Calculated properties

- AgNi2IO6 (R3, rhombohedral): PBE0 (remark: not the ground state) net magnetic moment 4.0 μB per formula unit
- tetragonal barium carbodiimide: r²SCAN magnetic moment per formula unit 0.00 μB
- MgRhGe2 (Cmcm, orthorhombic): r²SCAN total spin moment 0.00 μB per formula unit
- manganese distannide (I4/mcm, tetragonal): HSE06 (remark: other calculations of this phase find no net moment) magnetic moment 3.12 μB/formula unit
- NpGa3 (Pm-3m, cubic): PBEsol+SOC total magnetic moment 0.00 μB/formula unit
- Ta3RhB4 (C2/m, monoclinic): PBE net moment 0.00 μB per formula unit
- wurtzite magnesium sulphide: PBEsol total spin moment 0.00 μB per formula unit
- VSbO4 (I41/a): r²SCAN magnetic moment 0.00 μB/formula unit